Calculated properties

Task: estimate the MACE-MPA-0 (machine-learned potential) result for the cesium mercury selenide Cs₂HgSe in Fm3̄m.
Answer: volume of the unit cell 657.7 Å³, number of formula units Z 4 and volume per atom 41.11 Å³

Q: What does PET-OMAD-S (machine-learned potential) give for SnGeSi₁₄ in P4̄2m?
A: The volume of the unit cell is 334.8 Å³ and the number of formula units Z is 1.

Q: What does DFT (PBEsol) give for cadmium(II) sulfide in P4₂/mnm?
A: The volume of the unit cell is 208.8 Å³ and the number of formula units Z is 4.

Task: estimate the r²SCAN-L result for thallium vanadium sulfide in I4̄3m.
Answer: volume of the unit cell 442.6 Å³ and number of formula units Z 2

Q: What does DFT (PBE) give for the hafnium zirconium vanadium nitride HfZrVN₃ in P3m1 (remark: doubtful)?
A: The volume of the unit cell is 65.48 Å³ and the number of formula units Z is 1.

Task: estimate the PET-OMat-S (machine-learned potential) result for cubic strontium fluoride.
Answer: volume of the unit cell 201.8 Å³, number of atoms in the cell 12 and volume per atom 16.82 Å³

Q: What does DFT (PBE) give for wurtzite Si₀.₅Ge₀.₅?
A: The volume of the unit cell (4 atoms) is 88.29 Å³.

Q: What does rev-vdW-DF2 give for Sb₂Se in P3̄m1?
A: The volume of the unit cell is 261.3 Å³ and the number of atoms in the cell is 9.

Task: estimate the r²SCAN+rVV10 result for lanthanum ditelluride in Pma2.
Answer: volume of the unit cell 384.4 Å³ and number of formula units Z 4

Q: What does DFT-LDA give for the rubidium sodium rhodium iodide Rb₂NaRhI₆ in P3̄m1?
A: The volume of the unit cell is 373.7 Å³ and the number of formula units Z is 1.

Q: What does r²SCAN+D3(BJ) give for the strontium calcium ruthenium oxide Sr₂CaRuO₆ in Fm3̄m (remark: not the ground state)?
A: The volume of the unit cell (40 atoms) is 545.0 Å³ and the volume per atom is 13.62 Å³.

Task: estimate the AM05 result for W₅Ti₃ intermetallic in R32.
Answer: volume of the unit cell (hexagonal axes) 379.4 Å³, number of atoms in the cell 24 and volume per atom 15.81 Å³

Q: What does r2SCAN meta-GGA give for the zirconium iron germanide ZrFeGe₃ in Pbcm?
A: The volume of the unit cell (20 atoms) is 333.2 Å³.

Task: estimate the r2SCAN meta-GGA result for manganese metasilicate in R3̄.
Answer: volume of the unit cell (hexagonal axes, 30 atoms) 283.4 Å³

Q: What does r2SCAN meta-GGA give for LaNi9Ge4 in I4/mcm?
A: The volume of the unit cell is 733.0 Å³ and the number of formula units Z is 4.

Task: estimate the DFT (PBEsol) result for the sodium lanthanum indium iodide NaLaIn₂I₆ in R3.
Answer: volume of the unit cell (hexagonal axes, 30 atoms) 1292 Å³

Task: estimate the DFT (PBEsol) result for cubic perovskite cesium cadmium fluoride.
Answer: volume of the unit cell (Z = 1) 88.80 Å³

Q: What does r2SCAN meta-GGA give for the zirconium titanium boride ZrTi₃B₄ in Pmm2?
A: The volume of the unit cell is 90.97 Å³ and the number of formula units Z is 1.

Q: What does r2SCAN meta-GGA give for periclase (magnesia)?
A: The volume of the unit cell is 73.77 Å³ and the number of formula units Z is 4.

Task: estimate the r²SCAN+rVV10 result for OsO₂F in Imma.
Answer: volume of the unit cell (16 atoms) 203.8 Å³

Q: What does DFT (PBEsol) give for NaMn3O6 in C2/m?
A: The volume of the unit cell (Z = 2) is 234.0 Å³ and the volume per atom is 11.70 Å³.

Task: estimate the r2SCAN meta-GGA result for the strontium silver indium fluoride SrAg₂InF₈ in P1̄.
Answer: volume of the unit cell (Z = 1) 170.4 Å³

Task: estimate the r2SCAN meta-GGA result for Ta4VCr5 in P4/mmm.
Answer: volume of the unit cell 141.8 Å³ and number of formula units Z 1

Q: What does DFT-LDA give for hexagonal lanthanum(III) bromide?
A: The volume of the unit cell is 235.3 Å³ and the number of atoms in the cell is 8.